Within PET-MAD-S 1.6+D3(BJ) (machine-learned potential), SrGaSiH (P3m1) (-1.2% equibiaxial strain in (10$\bar{1}$0)) (remark: without LO-TO splitting) is found to have a highest zone-center phonon frequency of 1140 cm-1.
In$_7$N$_3$As$_3$Sb (Imm2) (uniaxial strain ε = -2.4% along [001]) was studied in PBEsol (remark: without LO-TO splitting), where its highest zone-center phonon frequency equals 489 cm-1.
Within r2SCAN, Rb2ZrCl2Br4 (C2/m) (remark: without LO-TO splitting) is found to have a highest zone-center phonon frequency of 305 cm-1.
CuZn$_2$GaTe$_4$ (I$\bar{4}$2m) (-1.6% equibiaxial strain in (100)) was studied in PBEsol (remark: without LO-TO splitting), where its highest zone-center phonon frequency equals 206 cm-1.
RbYIn$_2$I$_6$ (R3) was studied in r2SCAN (remark: without LO-TO splitting), where its highest zone-center phonon frequency equals 151 cm-1.
Within HSE06, TiCoPtGa (I$\bar{4}$m2) (under 2 GPa) (remark: without LO-TO splitting) is found to have a highest zone-center phonon frequency of 294 cm-1.
Within MACE-MPA-0 (machine-learned potential), MgHf2Zn (P4mm) (remark: without LO-TO splitting) is found to have a highest zone-center phonon frequency of 201 cm-1.
CsH2PO2 (Pnma) was studied in r2SCAN (remark: without LO-TO splitting), where its highest zone-center phonon frequency equals 2326 cm-1.